DFT results

At the SevenNet-l3i5 (machine-learned potential) level, hexagonal Pd2Ge (P-62m) (+3.6% shear strain between [0001] and [11-20]) shows a lowest optical phonon at the zone centre (negative if imaginary) of 37.24 cm⁻¹.
According to HSE06, sodium stannate (No. 15) has a net moment of 0.00 μB per atom.
At the r²SCAN level, CuHg2AlS4 (No. 82) shows a volume of 21.8 Å³ per atom.
At the HSE06+SOC level, holes in LaZn2PN4 (I-42m) shows a Seebeck coefficient at 300 K (doping 1e+18 per cm³) of 531 μV/K, a Seebeck coefficient at 300 K (doping 1e+19 per cm³) of 335 μV/K, a Seebeck coefficient at 300 K (doping 1e+20 per cm³) of 166 μV/K and a Seebeck coefficient at 300 K (doping 1e+21 per cm³) of 105 μV/K.
According to r²SCAN, Heusler LuPd2In(110) (LuPd2In-terminated, with LuPd2In beneath) has a work function of 3.91 eV.
According to rVV10, CTe14 (No. 166) has a volume of 40.4 Å³ per atom.
At the r²SCAN level, Cu3HfO5 (No. 1) shows an energy of formation of -1.62 eV per atom.
At the HSE06 level, C8H20AgBiI5N (No. 2) shows a calculated band gap of 3.49 eV.
According to r²SCAN and r²SCAN+rVV10, Cd5Te4S (R3m) has a largest Pockels coefficient of 6.13 pm/V, a largest n3r of 121 pm/V and a largest n3r over the permittivity along the field of 11.6 pm/V.
According to r²SCAN+rVV10, La2AgSe (Cmcm) has an electrons per atom (filled shells, Se 4p) of 4.4 and a band centre from the Fermi level (filled shells, Se 4p) of -4.35 eV.
According to r²SCAN, Cs2KNa2ReO6 (C2/m) has a mean electron mass of 1.60 electron masses.
At the r²SCAN level, YScFe2Ge2C (Cm) (remark: metallic, and in good metals electrons carry most of the heat) shows a bulk over shear modulus of 1.68, a longitudinal sound speed of 5.81 km/s, a transverse sound speed of 3.35 km/s, a mean sound speed of 3.72 km/s, a Debye temperature of 442 K and a minimum lattice thermal conductivity of 1.1 W/(m K).
According to r²SCAN+U, Ca2AlMoO5 (No. 9) has a shear modulus of 53.4 GPa, a Young's modulus of 141 GPa, a Poisson ratio of 0.32, a density of 4.06 g/cm³, a hydrostatic bulk modulus of 130 GPa and a universal anisotropy index of 1.0.
At the r²SCAN level, Y3Al4Si2 (No. 189) shows a mean interband ε2 from 800 to 2500 nm of 33.
At the r²SCAN level, Bi5Al2O12 (No. 12) shows a bulk modulus of 131 GPa.
According to r²SCAN+rVV10, GeSb4Te4 (P-3m1) has a states at Fermi level with spin-orbit coupling of 0.017 per eV per atom.